brannerite-type zinc metavanadate, substitutional Mo impurity at the vanadium site (Mo_V) / DD-RSH-CAM (remark: further charges may be stable) / Franck–Condon relaxation energy on hole trapping by the 0 charge state 1.10 eV / avg. phonon energy (h⁺ capture at q = 0) 86 meV / photoluminescence linewidth at room temperature for recombination of a valence-band hole with the defect in charge state 0 0.75 eV
indium gallium zinc oxide in No. 160, substitutional W impurity at the Ga site (W_Ga) / r2SCAN with HSE06 band edges (remark: further charges may be stable) / Franck–Condon relaxation energy on hole trapping by the +2 charge state 0.95 eV / avg. phonon energy (h⁺ capture at q = +2) 80 meV / lower-bound estimate of the Huang–Rhys parameter S for hole trapping in charge state +2 11.9 / crossing-point barrier for nonradiative multiphonon hole capture by the center in charge state +2 0.38 eV
BaNiO2 in Cmcm, interstitial O / r2SCAN with HSE06 band edges / Franck–Condon relaxation energy on hole trapping by the -2 charge state 0.57 eV / avg. phonon energy (h⁺ capture at q = -2) 18 meV / lower-bound estimate of the Huang–Rhys parameter S for hole trapping in charge state -2 31.2
Cu8SiSe6 in Pmn21, Cu on Si's site / r2SCAN with HSE06 band edges (remark: further charges may be stable; By its imaginary polar vibration the perfect crystal would distort at 0 K, and these numbers are for the undistorted form) / Franck–Condon relaxation energy on hole trapping by the -2 charge state 0.16 eV / avg. phonon energy (h⁺ capture at q = -2) 12 meV / lower-bound estimate of the Huang–Rhys parameter S for hole trapping in charge state -2 13.0